{"formula": "SrSbS2F", "sg": "P-1, #2", "case": "N dopant on a S site, 2i site, fractional coordinates 0.16, 0.38, 0.38, growth regime where this defect forms most readily", "xc": "r2SCAN+rVV10 with HSE06 band edges", "formation energy at the VBM for charge state +1 [eV]": 1.70, "formation energy at the VBM for charge state 0 [eV]": 2.85, "formation energy at the VBM for charge state -1 [eV]": 4.01}
{"formula": "Sr4NpN5", "sg": "I4", "xc": "r2SCAN", "hole effective mass in the ab plane [m_e]": 1.6, "hole effective mass along c [m_e]": 3.9}
{"formula": "La2Pd4CuP3", "sg": "P-4m2, #115", "xc": "r2SCAN", "lightness (L*)": 71, "color coordinate a*": 1, "CIELAB yellow-blue coordinate b*": 1, "CIE 1976 a,b chroma": 1}
{"formula": "NiPd2Pt6", "sg": "C2/m, #12", "xc": "r2SCAN", "number of electrons in occupied 3d states per Ni atom": 8.7, "EF-referenced center of mass of the occupied Ni 3d partial DOS [eV]": -2.15, "number of electrons in occupied 4d states per Pd atom": 9.2, "EF-referenced center of mass of the occupied Pd 4d partial DOS [eV]": -2.78, "number of electrons in occupied 5d states per Pt atom": 8.9, "EF-referenced center of mass of the occupied Pt 5d partial DOS [eV]": -3.43}
{"formula": "Ag2VO2(AsO4)", "sg": "P-1, #2", "case": "H in an interstitial position", "xc": "HSE06", "E(+/0) - E_VBM [eV]": 1.99, "E_CBM - E(+/0) [eV]": 0.91}
{"formula": "F-43m InP(100) on P63/mmc CuAlO2(10-10)", "xc": "r2SCAN+rVV10 with HSE06 band edges", "valence band lineup (InP measured from CuAlO2) [eV]": 1.90, "conduction band lineup (InP measured from CuAlO2) [eV]": -0.224}
{"formula": "SrMg3Ge2", "sg": "C2/m, #12", "xc": "r2SCAN", "ρλ along the worst axis [×10⁻¹⁶ Ω m²]": 126}
{"formula": "Cs2SnI3Br", "sg": "I4mm, #107", "xc": "r2SCAN", "average volume per atom [Å^3/atom]": 51.8}
{"formula": "Mg4CuAg3Sb4", "sg": "Cc", "case": "temperature: 300", "xc": "HSE06", "remark": "k-mesh untested", "largest principal value of the lattice thermal conductivity tensor at 300 K (HSE06, phonon BTE) [W/(m K)]": 0.69, "average lattice thermal conductivity without isotope scattering at 300 K from the Boltzmann transport equation using HSE06 [W/(m K)]": 0.68, "phonon thermal conductivity along a at 300 K from the BTE with HSE06 force constants [W/(m K)]": 0.68, "b-axis lattice thermal conductivity at 300 K (HSE06, phonon BTE) [W/(m K)]": 0.69, "κL along c at 300 K (HSE06, phonon BTE) [W/(m K)]": 0.67}
{"formula": "(10-10)-oriented NbMoCo4 surface", "sg": "P-3m1, #164", "case": "4.0 Å thick film", "xc": "HSEsol", "remark": "doubtful", "magnetic moment per atom [μ_B/atom]": 1.08}
{"formula": "WMoSSe3", "sg": "P2_1/m, #11", "case": "two-dimensional crystal, 2-layer", "xc": "PET-OMat-S+D3(BJ) (machine-learned potential)", "cleavage energy [J/m2]": 0.57}
{"formula": "K3Ca2UO6", "sg": "C2/m", "xc": "r2SCAN+U", "closest U–O contact distance [Å]": 2.18, "closest Ca–O contact distance [Å]": 2.39, "closest K–O contact distance [Å]": 2.72}
{"formula": "BaIn(BO3)F2", "sg": "P63/m", "case": "at 300 K", "xc": "r2SCAN", "phonon frequency below which 50% of the heat is carried for a grain size of 100 nm [1/cm]": 65, "phonon frequency below which 90% of the heat is carried for a grain size of 100 nm [1/cm]": 324}
{"formula": "Tb2Mn12P7", "sg": "P-6, #174", "xc": "r2SCAN", "remark": "metallic, and in good metals electrons carry most of the heat", "K/G": 1.15, "longitudinal acoustic velocity [km s⁻¹]": 5.37, "transverse acoustic velocity [km s⁻¹]": 3.41, "vm [km s⁻¹]": 3.75, "characteristic Debye temperature Θ [K]": 461, "theoretical minimum κL [W/(m K)]": 1.2}
{"formula": "Ca(OH)Cl", "sg": "P6_3mc, #186", "xc": "r2SCAN", "band center of the strongest IR absorption [1/cm]": 659, "integrated molar absorption coefficient of the strongest IR band [km/mol]": 452, "combined IR intensity of all vibrational modes [km/mol]": 1412, "highest longitudinal-optic (LO) polar mode frequency [1/cm]": 3752}
{"formula": "AgCrF7", "sg": "Pnma", "xc": "r2SCAN", "energy separation to the next valence band of the same spin [eV]": 0.00}
{"formula": "BaCuMgTe3", "sg": "Cmcm, #63", "xc": "r2SCAN+rVV10", "average Bader charge of Ba [e]": 1.38, "average Bader charge of Cu [e]": 0.19, "average Bader charge of Mg [e]": 1.64, "average Bader charge of Te [e]": -1.07}
{"formula": "monoclinic CrI3", "xc": "r2SCAN + spin-orbit coupling", "orbital moment μL of Cr for spins parallel to [0.18 0 1] [Bohr magnetons]": 0.058, "orbital moment μL of Cr for spins parallel to [1 0 0.14] [Bohr magnetons]": 0.054}
{"formula": "Sr2Bi2S5", "sg": "P-3m1", "xc": "r2SCAN+rVV10", "formation enthalpy [eV atom⁻¹]": -1.31}
{"formula": "ZnIn4As4S", "sg": "R3m, #160", "xc": "r2SCAN+D4+SOC", "remark": "doubtful: the gap is so narrow that the bands may be crossed or inverted", "computed Eg^dir [eV]": 0.095}
{"formula": "tetragonal ZnGeP2(110)/cubic TbNiSb(110) interface", "xc": "r2SCAN+rVV10 with HSE06 band edges", "remark": "4f levels left out", "valence band lineup (ZnGeP2 measured from TbNiSb) [eV]": -0.50, "conduction band lineup (ZnGeP2 measured from TbNiSb) [eV]": 0.92}
{"formula": "ScInS2", "sg": "P6_3/mmc, #194", "case": "under biaxial strain of -4.5% in the (0001) plane", "xc": "HSE06", "lowest zone-centre optic mode frequency (negative when imaginary) [1/cm]": 30.33}
{"formula": "BaPtGe", "sg": "P2_13, #198", "xc": "r2SCAN", "λep": 0.19, "relative contribution of the three lowest phonon branches to λ [%]": 15, "superconducting critical temperature Tc [K]": 0.00, "Tc (anisotropic) [K]": 0.00, "electronic specific heat coefficient γ including electron-phonon enhancement [mJ/(K² mol of formula units)]": 1.7, "D(EF) including both spins [per eV per atom]": 0.21}
{"formula": "NaCdZr2F11", "sg": "C2/m, #12", "xc": "r2SCAN", "b-axis hole effective mass [m_e]": 1.0, "hole effective mass along c [m_e]": 31}
{"formula": "Pd2PtBi6", "sg": "P-31m", "xc": "r2SCAN+rVV10", "free-carrier plasma energy without interband screening [eV]": 4.33, "lowest of the three principal unscreened plasma energies [eV]": 4.26, "lowest volume plasmon energy Ep [eV]": 15.17, "−ε′/ε″ (633 nm)": 0.60, "solar-weighted absorptance of an optically thick sample [%]": 29, "visible light transmittance of a 10 nm film [%]": 17}
{"formula": "Cs2Er2HfTe6", "sg": "C2/m", "xc": "r2SCAN+rVV10", "remark": "4f levels left out", "energy above the ground-state hull [meV atom⁻¹]": 8, "ρ [g/cc]": 5.94, "heat of formation with spin-orbit effects included [eV atom⁻¹]": -1.439}
{"formula": "ScTa6Sn6", "sg": "P6/mmm", "xc": "r2SCAN", "real part of the relative permittivity at 633 nm": 1.2, "imaginary part of the relative permittivity at 633 nm": 20}
{"formula": "Ge(SO3)2", "sg": "P2_1/c, #14", "case": "F dopant on an O site, 4e site (0.3, 0.72, 0.59)", "xc": "HSE06", "E(+/0) - E_VBM [eV]": 2.47, "E_CBM - E(+/0) [eV]": 2.59, "E(0/-) - E_VBM [eV]": 4.21, "E_CBM - E(0/-) [eV]": 0.85}
{"formula": "ScTiFe2", "sg": "P4/mmm, #123", "xc": "r2SCAN", "magnetic moment on the scandium atom [Bohr magnetons]": -0.47, "magnetic moment on the titanium atom [Bohr magnetons]": -0.92, "magnetic moment on the iron atom [Bohr magnetons]": 2.42}
{"formula": "an amorphous solid of 9.2% Na2O, 10.9% K2O, 12.3% BaO, 8.1% Al2O3, 2.4% SiO2, 57.2% P2O5 by moles", "xc": "r2SCAN+rVV10", "remark": "a learned potential made the glass", "specific heat capacity in the harmonic approximation at 100 K [J/g·K]": 0.298, "specific heat capacity in the harmonic approximation at 150 K [J/g·K]": 0.425, "specific heat capacity in the harmonic approximation at 200 K [J/g·K]": 0.527, "specific heat capacity in the harmonic approximation at 250 K [J/g·K]": 0.610, "specific heat capacity in the harmonic approximation at 300 K [J/g·K]": 0.677, "specific heat capacity in the harmonic approximation at 400 K [J/g·K]": 0.780}
{"formula": "CuC12N4H8Br2", "sg": "P-1", "xc": "r2SCAN+rVV10", "hole effective density of states (Nv) at 300 K [cm^-3]": 8.6e+20, "energy separation to the next valence band of the same spin [eV]": 0.58, "splitting between the highest spin-up and highest spin-down valence states [eV]": 0.51}
{"formula": "MgS", "sg": "R3m, #160", "xc": "r2SCAN", "remark": "signs depend on the cell's orientation", "r33 (electronic contribution) [pm/V]": -0.07, "r13 (electronic contribution) [pm/V]": 0.19, "r51 (electronic contribution) [pm/V]": 0.19, "r22 (electronic contribution) [pm/V]": -0.12}